DFT results

| formula | space group | theory | result |
|---|---|---|---|
| monoclinic EuPtAlGa2 | C2, No. 5 | MACE-MPA-0 (machine-learned potential) | energy of mixing ΔE_mix (reference states: EuPtGa3 and EuPtAl3, both in space group I4mm) -24.36 meV per atom |
| tetragonal Hf2Ag | I4/mmm, No. 139 | r²SCAN | mass density 12.58 g/cm3; signed distance to the hull of all other phases (positive above) -32 meV per atom; cohesive energy per atom 5.30 eV per atom; electronic DOS g(E_F) 0.37 per eV per atom |